- triclinic WO3 [P-1, #2], W-site vacancy, Wyckoff 2i, at 0.25 0.53 0.72 in direct coordinates: HSE06 (remark: further charges may be stable) trap level Et − Ev (6-/2-) 2.49 eV, trap depth Ec − Et (6-/2-) 0.48 eV
- SrBe2N2 [I4/mcm], interstitial N: DD-RSH-CAM trap level Et − Ev (0/+) 1.38 eV, trap depth Ec − Et (0/+) 2.46 eV, trap level Et − Ev (-/0) 2.13 eV, trap depth Ec − Et (-/0) 1.71 eV
- Ag2ZnSnS4 [I-4], Zn on Ag's site, site 2a at 0 0 0: HSE06 trap level Et − Ev (0/+) 1.61 eV, trap depth Ec − Et (0/+) 0.03 eV
- ordered Ga0.75Al0.25P [I-42m, #121], Ga self-interstitial: r²SCAN with HSE06 band edges trap level Et − Ev (0/+) 2.24 eV, trap depth Ec − Et (0/+) 0.04 eV
- a-Sc2O3, C interstitial, site-averaged: r²SCAN (remark: the same calculation in HSE06 failed its lab check; a learned potential made the glass) trap level Et − Ev (4-/2-) 3.27 eV, trap level Et − Ev (-/2+) 2.70 eV, trap level Et − Ev (2-/2+) 2.76 eV
- Mg6TiO8 [Fm-3m], Mg on Ti's site: HSE06 (remark: further charges may be stable) trap level Et − Ev (2-/-) 1.56 eV, trap depth Ec − Et (2-/-) 3.91 eV
- ScAlCO [P63mc], N on O's site: HSE06 trap level Et − Ev (-/0) 0.04 eV, trap depth Ec − Et (-/0) 2.14 eV
- double perovskite Sr2DyNbO6, N substitutional on O, site multiplicity 4, Wyckoff letter e, coordinates 0.35 0.23 0.05: HSE06 (remark: 4f levels left out) trap level Et − Ev (2+/3+) 1.44 eV, trap depth Ec − Et (2+/3+) 3.43 eV
- Na2CaZrSi2O7F2 [P21/c, #14], F-site vacancy, site multiplicity 4, Wyckoff letter e, coordinates 0.13 0.61 0.52: DD-RSH-CAM trap level Et − Ev (0/+) 7.17 eV, trap depth Ec − Et (0/+) 2.30 eV, trap level Et − Ev (-/0) 8.62 eV, trap depth Ec − Et (-/0) 0.85 eV
- CuGa2AsS2 [I-4m2, #119], Mg substitutional on Cu: HSE06 trap level Et − Ev (0/+) 1.15 eV, trap depth Ec − Et (0/+) 0.02 eV
- Ga3O3(PO4) [R3m], interstitial O: r²SCAN with HSE06 band edges trap level Et − Ev (2-/-) 3.02 eV, trap depth Ec − Et (2-/-) 2.41 eV
- Ga7BN8 [Cm, #8], Ga-on-N antisite defect, crystallographic site 4b, atomic coordinates (0.08, 0.28, 0.53): HSE06 (remark: further charges may be stable) trap level Et − Ev (3+/4+) 1.05 eV, trap depth Ec − Et (3+/4+) 2.38 eV, trap level Et − Ev (2+/3+) 1.42 eV, trap depth Ec − Et (2+/3+) 2.00 eV, trap level Et − Ev (+/2+) 1.85 eV, trap depth Ec − Et (+/2+) 1.58 eV
- BaSb2F12 [P-1], O on F's site, site 2i at 0.13 0.46 0.85: HSE06 (remark: further charges may be stable) trap level Et − Ev (2+/3+) 1.05 eV, trap depth Ec − Et (2+/3+) 6.33 eV, trap level Et − Ev (+/2+) 1.13 eV, trap depth Ec − Et (+/2+) 6.25 eV, trap level Et − Ev (0/+) 1.63 eV, trap depth Ec − Et (0/+) 5.76 eV
- magnesium cadmium zinc telluride (MgCdZn2Te4) [I-42m, #121], Li substitutional on Cd: r²SCAN+rVV10 with HSE06 band edges (remark: further charges may be stable) trap level Et − Ev (-/0) 0.14 eV, trap depth Ec − Et (-/0) 2.10 eV
- CaGa2Se4 [Fddd], F on Se's site, site 32h at 0.0 0.09 0.25: r²SCAN with HSE06 band edges trap level Et − Ev (-/+) 1.87 eV, trap depth Ec − Et (-/+) 1.16 eV
- M'-LuTaO4, Lu-on-Ta antisite defect: HSE06 trap level Et − Ev (-/0) 1.18 eV, trap depth Ec − Et (-/0) 4.57 eV, trap level Et − Ev (2-/-) 1.46 eV, trap depth Ec − Et (2-/-) 4.29 eV
- bismuth magnesium oxide (Bi2MgO4) [C2/m, #12], Sm substitutional on Bi: r²SCAN with HSE06 band edges (remark: 4f levels left out) trap level Et − Ev (0/+) 0.56 eV, trap depth Ec − Et (0/+) 2.67 eV
- RbAg3S2 [C2/m], Cd on Ag's site, site 4i at 0.4 0 0.35: HSE06 trap level Et − Ev (0/+) 1.12 eV, trap depth Ec − Et (0/+) 0.02 eV
- a-Ta2O5, Sn substitutional on Ta, site-averaged: r²SCAN (remark: the same calculation in HSE06 failed its lab check; a learned potential made the glass) trap level Et − Ev (-/0) 0.41 eV, trap level Et − Ev (2-/-) 3.86 eV, trap level Et − Ev (3-/2-) 2.45 eV, trap level Et − Ev (3-/-) 3.15 eV
- CsSbPo2 [P21/c, #14], Al substitutional on Sb: r²SCAN+rVV10 with HSE06 band edges trap level Et − Ev (0/2+) 0.21 eV, trap depth Ec − Et (0/2+) 0.54 eV
- gallium selenide (GaSe) [P-6m2, #187], Cl substitutional on Se, at (x, y, z) = (0, 0, 0.35), Wyckoff 2g: HSE06 trap level Et − Ev (0/+) 1.24 eV, trap depth Ec − Et (0/+) 0.60 eV, trap level Et − Ev (-/0) 1.31 eV, trap depth Ec − Et (-/0) 0.53 eV
- lanthanum copper sulfide (LaCuS2) [P21/c, #14], Zr substitutional on La: HSE06 (remark: further charges may be stable) trap level Et − Ev (0/+) 1.70 eV, trap depth Ec − Et (0/+) 0.49 eV
- ilmenite-type TiSnO3 [R-3], interstitial Sn: r²SCAN+rVV10 with HSE06 band edges (remark: further charges may be stable) trap level Et − Ev (+/2+) 1.28 eV, trap depth Ec − Et (+/2+) 0.61 eV
- alpha-Al2O3 [R-3c, #167], Al-site vacancy complexed with a H interstitial: PBE0 (remark: the host may rearrange around v_Al–H_i(+2); the host may rearrange around v_Al–H_i(+1)) trap level Et − Ev (+/2+) 1.08 eV